First-principles data

chalcopyrite BeSnAs2 by HISS → calculated HISS band gap 1.58 eV, calculated difference between the lowest direct and fundamental band gaps (E_dir − E_g) in HISS 0.20 eV